orthorhombic YCoSi [Pnma] | r2SCAN meta-GGA | g(EF): 0.70 per eV per atom
trigonal Sc2Cu6Al [P-3m1] | r2SCAN meta-GGA | g(EF): 0.44 per eV per atom
tetragonal MgCuSn2As4 [I-4] | r2SCAN+rVV10 | g(EF): 0.43 per eV per atom
orthorhombic In7Sn5 [Pmm2] | r2SCAN meta-GGA | g(EF): 0.47 per eV per atom
C15 LaOs2 [Fd-3m] | r2SCAN meta-GGA | g(EF): 1.07 per eV per atom
Sc8C3O4N [R-3m] | r2SCAN meta-GGA | g(EF): 0.13 per eV per atom
La2NiPtSi4 [Amm2] | r2SCAN meta-GGA | g(EF): 0.50 per eV per atom
Ti2PdAl8 [P4/mmm] | r2SCAN meta-GGA | g(EF): 0.52 per eV per atom
orthorhombic Y3Ni3Ir [Cmcm] | r2SCAN meta-GGA | g(EF): 0.63 per eV per atom
orthorhombic Sc3Ni4Ge4 [Immm] | r2SCAN meta-GGA | g(EF): 0.46 per eV per atom
tetragonal La2ScRh4Ga3 [P-4m2] | r2SCAN meta-GGA | g(EF): 0.63 per eV per atom
orthorhombic V2NiGa [Immm] | r2SCAN meta-GGA | g(EF): 0.67 per eV per atom